DFT results

| Crystal | Symmetry | Functional | Largest Brillouin scattering figure of merit n⁷p²/ρv [10⁻⁹ m² s/kg] | Mean refractive index change per unit pressure [10⁻³ per GPa] | Maximum stress-optic coefficient [per TPa] | Maximum M_2 (longitudinal acoustic mode) [10⁻¹⁵ s³/kg] |
|---|---|---|---|---|---|---|
| LaRbSe2 | R-3m | r²SCAN+rVV10 | 338.3 | 15.88 | 15 | 12.34 |
| MgRb2Se4Si | Fddd | r²SCAN+rVV10 | 659 | 49.07 | 16.58 | 66.79 |
| BaFPZn | P4/nmm | r²SCAN+rVV10 | 318.4 | 2.66 | 20.1 | 10.5 |
| KZnP | P63/mmc | r²SCAN+rVV10 | 165 | -2.81 | 18.08 | 17.63 |
| AlCs2NaP2 | Ibam | r2SCAN | 436.4 | 24.59 | 17.01 | 42.9 |